Simulation summary

formula	symmetry	functional	calculated direct band gap [eV]
Na2LiAlF6	P21/c, #14	r²SCAN+rVV10	8.58